Within r²SCAN, CdAg$_{2}$O$_{4}$ in I4$_{1}$/a is found to have a unit cell volume of 346.1 Å³, a number of atoms in the cell of 28 and a volume per atom of 12.36 Å³.
FeAgP$_{2}$O$_{7}$ in P2$_{1}$/c was studied in r2SCAN+U, where its cell volume equals 526.2 Å³ and its number of atoms in the cell equals 44.
L10 CuNi in P4/mmm was studied in GGA-PBEsol, where its volume of the conventional unit cell equals 21.53 Å³ and its number of formula units Z equals 1.
Within r2SCAN-L, Hg$_{3}$Tl$_{2}$S$_{4}$ in C2/c is found to have a volume of the unit cell (36 atoms) of 988.6 Å³ and a volume per atom of 27.46 Å³.
Within r²SCAN, PdH in R3m is found to have a unit cell volume (hexagonal axes) of 110.2 Å³, a number of atoms in the cell of 12 and a volume per atom of 9.180 Å³.
Ga2PAs in Cm was studied in AM05, where its volume of the conventional unit cell equals 349.2 Å³ and its number of atoms in the cell equals 16.
InAg$_{2}$Sr in F$\bar{4}$3m was studied in vdW-DF3-opt2, where its unit cell volume equals 381.1 Å³, its number of formula units Z equals 4 and its volume per atom equals 23.82 Å³.
Within r2SCAN+SOC, BeHg5Se4Te2 in P3m1 is found to have a volume of the unit cell of 350.2 Å³, a number of formula units Z of 1 and a volume per atom of 29.18 Å³.